Calculated properties

[DFT-LDA] In6As5N (P31m): cell volume V (12 atoms) = 300.5 Å³
[r²SCAN] Cu7Ca3Si4 (C2/m): unit cell volume = 460.3 Å³, number of atoms in the cell = 28, volume per atom = 16.44 Å³
[PET-OMat-S (machine-learned potential)] ordered LaIn4.5Ga1.5 (Cm): conventional cell volume = 733.3 Å³, number of atoms in the cell = 28, volume per atom = 26.19 Å³
[MACE-MPA-0 (machine-learned potential)] AgTeO3 (P2_1/m): cell volume V (20 atoms) = 292.6 Å³
[GGA-PBEsol] Ta4N5 (I4/m): unit-cell volume (18 atoms) = 198.2 Å³, volume per atom = 11.01 Å³
[r²SCAN] Ga3Au2La2 (C2/m): conventional cell volume = 310.2 Å³, number of formula units Z = 2, volume per atom = 22.16 Å³
[GGA-PBE] Sn2Mn2Na3S8 (P2): unit-cell volume = 389.7 Å³, number of formula units Z = 1, volume per atom = 25.98 Å³
[GGA-PBEsol] InAl2As3 (P3m1): volume of the unit cell (6 atoms) = 147.6 Å³
[HSE] Ba2Sr2SiGe (P-4m2): conventional cell volume (6 atoms) = 242.7 Å³
[r²SCAN] KNa2VSe4 (I-42m): cell volume = 469.2 Å³, number of formula units Z = 2
[GGA-PBE] BaMg2Cu2 (I4/mmm): unit-cell volume = 239.7 Å³, number of formula units Z = 2
[GGA-PBE] WRu2Co (P4/mmm): unit-cell volume (Z = 1) = 53.94 Å³